r2SCAN+rVV10 predicts that ZrNiGe in P63mc has a unit cell volume (Z = 2) of 94.35 Å³.
DFT (PBE) predicts that KCuCrN2 in P-4m2 has a unit-cell volume of 77.67 Å³ and a number of atoms in the cell of 5.
HSEsol predicts that Ba<sub>8</sub>O(O<sub>2</sub>)<sub>7</sub> in I4mm has a unit-cell volume (46 atoms) of 757.6 Å³ and a volume per atom of 16.47 Å³.
r2SCAN meta-GGA predicts that KLaSi in P4/nmm has a unit cell volume (Z = 2) of 266.9 Å³.
DFT-LDA predicts that GaZn5 in P-3m1 has a cell volume (6 atoms) of 85.07 Å³ and a volume per atom of 14.18 Å³.
HSE06 hybrid DFT gives Co<sub>3</sub>PdNi<sub>2</sub> in P2/m a unit-cell volume of 75.46 Å³, a number of atoms in the cell of 6 and a volume per atom of 12.58 Å³.
DFT (PBEsol) gives A15 Ta<sub>3</sub>Sb a volume of the conventional unit cell of 144.0 Å³ and a number of formula units Z of 2.
r2SCAN+D4 predicts that Cd<sub>2</sub>O(OH)<sub>2</sub> in P-3m1 has a unit cell volume of 76.65 Å³, a number of formula units Z of 1 and a volume per atom of 10.95 Å³.
r2SCAN meta-GGA predicts that TaCo<sub>2</sub>B<sub>3</sub> in P6/mmm has a volume of the conventional unit cell (Z = 1) of 53.88 Å³.
optB88-vdW gives Hf3Pt2NiAl3 in P-62m a unit cell volume of 152.4 Å³, a number of atoms in the cell of 9 and a volume per atom of 16.94 Å³.
r2SCAN+rVV10 gives K<sub>3</sub>LaAc<sub>2</sub>S<sub>6</sub> in C2/m a unit cell volume of 720.2 Å³, a number of atoms in the cell of 24 and a volume per atom of 30.01 Å³.
DFT (PBEsol) gives Hf2Ti2CrN5 in I4mm a unit cell volume of 202.7 Å³ and a number of formula units Z of 2.